According to PBEsol+DMFT, rhombohedral PdZnO2 (R-3m) has a γ of 6.760 mJ/(mol K²).

At the r2SCAN+rVV10 level, monoclinic SrYScTe4 (P2/m) shows a lattice vibrational entropy at 50 K of 46.9 J/(mol K), a lattice vibrational entropy at 100 K of 124.6 J/(mol K), a lattice vibrational entropy at 200 K of 230.3 J/(mol K), a lattice vibrational entropy at 298 K of 296.8 J/(mol K), a lattice vibrational entropy at 600 K of 417.2 J/(mol K) and a lattice vibrational entropy at 1000 K of 506.1 J/(mol K).

According to DFT-r2SCAN, Ca8PdPt5 (I-4) has an energy above the convex hull of 66 meV atom⁻¹, a cohesive energy per atom of 4.34 eV atom⁻¹, a DOS(EF) of 0.33 per eV per atom, a bare Sommerfeld coefficient of 11.1 mJ/(mol K²), a calculated density of 6.99 g/cm^3 and an energy of formation including the spin-orbit interaction of -0.768 eV atom⁻¹.

According to r2SCAN, harmonic, at constant volume, tetragonal Cs2Zr9Ru12Al5Sb2 (P-4m2) (element: Cs) has a molar heat capacity at constant volume at 298 K (harmonic, r²SCAN) of 702 J/(mol K).

At the PBEsol+DMFT level, cubic ScCdNi4 (F-43m) shows a γ of 13.560 mJ/(mol K²).

At the r2SCAN+rVV10 level, tetragonal ordered InSb0.5As0.5 (P-4m2) shows a lattice vibrational entropy at 50 K of 14.8 J/(mol K), a lattice vibrational entropy at 100 K of 34.8 J/(mol K), a lattice vibrational entropy at 200 K of 63.8 J/(mol K), a lattice vibrational entropy at 298 K of 82.4 J/(mol K), a lattice vibrational entropy at 600 K of 116.6 J/(mol K) and a lattice vibrational entropy at 1000 K of 141.8 J/(mol K).

According to DFT-r2SCAN, Sr3InSn3 (C2/m) has an energy above the convex hull of 30 meV atom⁻¹, a cohesive energy per atom of 3.20 eV atom⁻¹, a DOS(EF) of 0.29 per eV per atom, a bare Sommerfeld coefficient of 4.69 mJ/(mol K²), a calculated density of 5.27 g/cm^3 and an energy of formation including the spin-orbit interaction of -0.698 eV atom⁻¹.

Experimentally, Ba2SiO4 (Pnma) has a heat capacity of 134.9 J/(mol K) (298 K). According to DFT-r2SCAN, orthorhombic Ba2SiO4 (Pnma) has a heat capacity at 50 K and constant volume of 39.2 J/(mol K), a heat capacity at 100 K and constant volume of 77.0 J/(mol K), a heat capacity at 200 K and constant volume of 113.4 J/(mol K), a heat capacity at 298 K and constant volume of 133.7 J/(mol K), a heat capacity at 600 K and constant volume of 159.6 J/(mol K) and a heat capacity at 1000 K and constant volume of 168.7 J/(mol K).

At the PBEsol+DMFT level, V4Pt (R-3m) shows a γ of 14.690 mJ/(mol K²).

At the DFT-r2SCAN level, ZnAl2S4 (Fd-3m) shows a lattice vibrational entropy at 50 K of 7.7 J/(mol K), a lattice vibrational entropy at 100 K of 36.4 J/(mol K), a lattice vibrational entropy at 200 K of 105.7 J/(mol K), a lattice vibrational entropy at 298 K of 161.7 J/(mol K), a lattice vibrational entropy at 600 K of 274.4 J/(mol K) and a lattice vibrational entropy at 1000 K of 361.9 J/(mol K).

According to r2SCAN+rVV10, monoclinic CsKReS4 (P2_1/m) has an energy above the convex hull of 17 meV atom⁻¹, a cohesive energy per atom of 4.10 eV atom⁻¹, a DOS(EF) of 0.43 per eV per atom, a bare Sommerfeld coefficient of 7.07 mJ/(mol K²), a calculated density of 3.92 g/cm^3 and an energy of formation including the spin-orbit interaction of -0.949 eV atom⁻¹.

At the DFT-r2SCAN level, amorphous nickel-titanium-niobium-zirconium alloy (59 at.% Ni, 25 at.% Ti, 9 at.% Nb and 7 at.% Zr) (remark: a learned potential made the glass) shows a S_vib(300 K) of 3.84 k_B per atom and a zero-point energy per atom of 33.5 meV atom⁻¹.